[DFT (PBEsol)] MoPd4W (space group P4/mmm): unit-cell volume = 88.17 Å³, number of atoms in the cell = 6, volume per atom = 14.69 Å³